According to OFR2, neutral V(Ti) (12-fold site) in Ti₃AlB₄ (space group Pmmm, orthorhombic) (32-atom cell) has a near-Fermi-level density of states (DOS, window half-width ≈ 0.4 eV) of 0.388 states/eV per atom.
At the DFT (r2SCAN) level, ZrRu₁₇ (space group C2/m, monoclinic) (close pair) shows a near-Fermi-level density of states (DOS, window half-width ≈ 0.4 eV) of 0.848 states/eV per atom.